Simulation summary

1. NdCoGe₂ (neodymium cobalt germanide) [Cmcm]: DFT-PBEsol unit cell volume (16 atoms) 285.2 Å³, volume per atom 17.83 Å³
2. chalcopyrite AgGaS₂: DFT (r2SCAN) unit cell volume (Z = 4) 343.9 Å³
3. HfTa₂C₃ (hafnium tantalum carbide) [P3̄m1]: DFT-PBE unit cell volume (6 atoms) 69.69 Å³
4. RbAgSiBr6 [P312]: rMS-RPBEl unit cell volume 350.7 Å³, number of formula units Z 1